First-principles data

At the r²SCAN-L level, Sc₂RuCo (space group #123) shows a computed band gap of 0.00 eV.
At the r²SCAN+rVV10 level, CsCuCmS₃ (space group #63) shows a computed band gap of 0.00 eV.
According to HSE06, TaSeS (space group P-3m1) has a computed band gap of 0.00 eV. Experiment gives it a band gap of 0 eV (1T, a metal, no gap).
According to HSE06, CoRuIr₂O₈ (space group #65) has a computed band gap of 0.50 eV.
At the r²SCAN+U level, Rb₃SrMn₂F₉ (space group #164) shows a computed band gap of 4.15 eV.
At the HSE06 level, Fe(PO₄)F (space group #15) shows a computed band gap of 0.48 eV.
At the HSE06 level, K6NaGeO3(PO4)S (space group P21) shows a computed band gap of 4.10 eV.
At the HSE06 level, RbCeNiF₆ (space group #163) shows a computed band gap of 4.29 eV.